{"formula": "zavaritskite (bismuth oxyfluoride)", "experimental value": "refractive index 2.213 (zavaritskite, at 589 nm)", "xc": "r2SCAN with independent particles and HSE06's gap, at long wavelengths", "long-wave birefringence by independent particles": 0.092, "long-wave refractive index by independent particles": 2.13}